When Cu₄Mg₂O₂₁V₆ in No. 1 is calculated with r2SCAN+U (remark: the magnetic order is undecided), the net moment m per formula unit is 2.00 Bohr magnetons. We ran DFT-PBE on Au₂Ca in No. 227 and found that its net moment m per formula unit is 0.00 Bohr magnetons. We ran DFT-r2SCAN on La2Zn2O5 in C2/c and found that its net moment m per formula unit is 0.00 Bohr magnetons. We ran DFT-r2SCAN on CMgMn₃ in No. 221 and found that its net moment m per formula unit is 9.89 Bohr magnetons. When B₂LuRh₃ in No. 191 is calculated with DFT-r2SCAN, the net moment m per formula unit is 0.00 Bohr magnetons. When MnHg in Pnma is calculated with DFT-PBE, the net moment m per formula unit is 0.00 Bohr magnetons. We ran DFT-r2SCAN on LiNa₂O₄V in No. 82 and found that its net moment m per formula unit is 0.00 Bohr magnetons. We ran DFT-PBE on Cs3AgTe2 in Cmcm and found that its net moment m per formula unit is 0.00 Bohr magnetons. When Li2TaGa in P4mm is calculated with DFT-r2SCAN, the net moment m per formula unit is 0.00 Bohr magnetons. We ran DFT-r2SCAN on CrHfN₂ in No. 166 and found that its net moment m per formula unit is 2.06 Bohr magnetons. We ran r2SCAN+rVV10 on In₃₁NbSe₃₂Te₁₆ in No. 8 (remark: the magnetic order is undecided) and found that its net moment m per formula unit is 2.00 Bohr magnetons. We ran r2SCAN+rVV10 on Zr(HPO4)F2 in P2 and found that its net moment m per formula unit is 0.00 Bohr magnetons.